First-principles data

Calculations on MoTi3 [P4/nmm, #129] with HSE12+SOC yield a cell volume V (Z = 2) of 134.5 Å³.
Calculations on Mg3BN3 [P63/mmc] with DFT-r2SCAN yield a cell volume V of 172.6 Å³ and a number of atoms in the cell of 14.